MACE-MPA-0 (machine-learned potential) gives Cs2TaVCl12 [P2/m] a volume of the unit cell of 560.8 Å³ and a number of formula units Z of 1. rev-vdW-DF2 predicts that Se4SnTi [C2/m, No. 12] has a conventional cell volume (Z = 2) of 289.2 Å³. AM05 gives Al4BaSe7 [Pc, No. 7] a volume of the conventional unit cell (Z = 2) of 637.7 Å³. HSE06+D3 gives BeTe4SeO10F4 [Pm] a unit-cell volume of 290.0 Å³ and a number of atoms in the cell of 20. HISS gives Y2Sc2Sn2N [I4/mmm] a unit cell volume (14 atoms) of 308.7 Å³ and a volume per atom of 22.05 Å³. HSE06 gives AgBi5O18Ta4 [Pmc2_1, No. 26] a conventional cell volume (56 atoms) of 781.2 Å³ and a volume per atom of 13.95 Å³. r2SCAN gives NiZn2Al [P63/mmc] a cell volume of 108.6 Å³ and a number of formula units Z of 2. PBEsol gives AuO3Pr [R-3c, No. 167] a volume of the conventional unit cell (hexagonal axes) of 399.5 Å³ and a number of atoms in the cell of 30. PBEsol gives GeN2OSi [Cm, No. 8] a conventional cell volume (Z = 2) of 126.4 Å³. PBEsol gives AuK2NaO [P4/mmm, No. 123] a cell volume (5 atoms) of 124.0 Å³. r2SCAN gives ScAlO3 [Pbcn] a cell volume V (Z = 8) of 484.8 Å³ and a volume per atom of 12.12 Å³. r2SCAN predicts that BaKNbO6Zr [F-43m, No. 216] has a conventional cell volume of 554.9 Å³, a number of formula units Z of 4 and a volume per atom of 13.87 Å³. PBEsol gives OTiZr2 [C2/c, No. 15] a unit-cell volume (Z = 4) of 257.4 Å³ and a volume per atom of 16.09 Å³. r²SCAN+D4 predicts that ScO(OH)·H2O [Pmn2_1, No. 31] has a unit cell volume (Z = 2) of 148.0 Å³ and a volume per atom of 10.57 Å³. PBEsol gives beta-WB [Cmcm] a conventional cell volume of 82.28 Å³ and a number of atoms in the cell of 8. PET-OMat-S (machine-learned potential) predicts that CsCl-type nickel monoaluminide has a unit-cell volume (2 atoms) of 24.03 Å³ and a volume per atom of 12.02 Å³.